Q: What does r2SCAN+rVV10 give for cubic GeTe (100) covered by Sb2Se3 (100)?
A: The work of separation W_sep is 0.272 J/m², the shortest film–substrate distance is 2.98 Å and the interface dipole is -0.0834 eV.

Q: What does r2SCAN+rVV10 give for NiAl (110) covered by MoB (001)?
A: The work of separation W_sep is 3.75 J/m², the shortest film–substrate distance is 2.02 Å and the contact potential difference Φ(MoB) − Φ(NiAl) is -0.21 eV.

Q: What does r2SCAN+rVV10 give for the Nb3SBr7 bilayer?
A: The ideal work of separation is 0.255 J/m², the interlayer shear force constant per unit area is 13.8 GPa/nm and the vertical distance between the layers' facing surface atoms is 2.94 Å.

Task: estimate the r2SCAN+rVV10 result for the Ta-ended Ta2N (10−11)–Ta (110) interface.
Answer: work of separation W_sep 4.63 J/m², adhesion energy Wad (capped at twice the metal's surface energy) 4.63 J/m², contact angle (CA) 52 degrees and interface distance d_int 1.77 Å

Q: What does r2SCAN+rVV10 give for Pd4S (110) covered by Al (111)?
A: The work of separation W_sep is 4.32 J/m², the shortest film–substrate distance is 2.45 Å and the contact potential difference Φ(Al) − Φ(Pd4S) is -0.664 eV.

Q: What does r2SCAN+rVV10 give for GaP (110) covered by Ni3Sn4 (100) (remark: this method failed a lab check: work of separation)?
A: The work of separation W_sep is 2.08 J/m².

Q: What does r2SCAN+rVV10 give for Ni3N (0001) covered by ZrTe2 (0001)?
A: The work of separation W_sep is 1.54 J/m², the shortest film–substrate distance is 2.41 Å and the contact potential difference Φ(ZrTe2) − Φ(Ni3N) is -0.29 eV.

Task: estimate the r2SCAN+rVV10 result for Ti2C (100) covered by PdAs2 (100).
Answer: work of separation W_sep 2.72 J/m², shortest film–substrate distance 2.09 Å and contact potential difference Φ(PdAs2) − Φ(Ti2C) 0.972 eV